Computed values

| compound | symmetry | method | result |
|---|---|---|---|
| Nb2O5 | #55 | DFT-PBE | unit cell volume 246.8 Å³; number of formula units Z 2 |
| L12 VIr3 | - | DFT (LDA) | unit cell volume (Z = 1) 53.71 Å³ |
| Co3Cu2Si | P21/m | DFT-r2SCAN | unit cell volume (24 atoms) 264.5 Å³; volume per atom 11.02 Å³ |
| WSi2C3 | P3m1 | vdW-DF | unit cell volume (6 atoms) 70.33 Å³; volume per atom 11.72 Å³ |
| InAl3P3As | #8 | PET-MAD-S 1.6 (machine-learned potential) | unit cell volume 357.1 Å³; number of formula units Z 2; volume per atom 22.32 Å³ |
| Ta3Ru4Zn | R-3m | N12 | unit cell volume (hexagonal axes, 24 atoms) 358.3 Å³ |
| W2Mo2Ni | #1 | EAM (force field) | unit cell volume (5 atoms) 75.98 Å³ |
| SnGeSe2 | #2 | DFT-PBEsol | unit cell volume 190.6 Å³; number of formula units Z 2 |
| AgGa2AsSe2 | #119 | BEEF-vdW | unit cell volume (12 atoms) 309.2 Å³ |
| Ag3Hf2F14 | P-1 | DFT-r2SCAN | unit cell volume (19 atoms) 280.6 Å³ |
| alpha-Na2S2 | P-62m | r2SCAN+rVV10 | unit cell volume (12 atoms) 260.6 Å³; volume per atom 21.72 Å³ |
| B1 KCl | - | PW91 | unit cell volume (8 atoms) 256.2 Å³ |
| HfTaC2 | R-3m | rev-vdW-DF2 | unit cell volume (hexagonal axes) 138.9 Å³; number of formula units Z 3 |
| La3ZnGa2 | #123 | DFT-HSE06 | unit cell volume (Z = 1) 161.9 Å³ |
| Nb2CN | #166 | PET-OMAD-S (machine-learned potential) | unit cell volume (hexagonal axes, 12 atoms) 130.0 Å³ |
| NiHg | #221 | DFT-PBEsol | unit cell volume (2 atoms) 29.74 Å³; volume per atom 14.87 Å³ |
| Tl2O2FI | Pmm2 | rVV10 | unit cell volume (Z = 1) 124.4 Å³; volume per atom 20.73 Å³ |
| La2Rh4BiSb3 | #115 | DFT-r2SCAN | unit cell volume 222.6 Å³; number of formula units Z 1 |
| Sb2TeSe2 | #160 | optB86b-vdW | unit cell volume (hexagonal axes, 15 atoms) 431.1 Å³; volume per atom 28.74 Å³ |
| Pb4Cu(SO4)2(OH)6 | #2 | r2SCAN+U | unit cell volume (Z = 1) 330.5 Å³; volume per atom 12.24 Å³ |
| MgZrO3 | #74 | DFT-r2SCAN | unit cell volume (20 atoms) 236.6 Å³; volume per atom 11.83 Å³ |
| In2Al2PAs3 | #65 | PET-MAD-S 1.6 (machine-learned potential) | unit cell volume 322.7 Å³; number of formula units Z 2 |
| YScZnNi | #216 | DFT-r2SCAN | unit cell volume (Z = 4) 302.8 Å³; volume per atom 18.92 Å³ |
| C12H8Ca2O6 | P21/c | r2SCAN+rVV10 | unit cell volume 553.3 Å³; number of formula units Z 2; volume per atom 9.880 Å³ |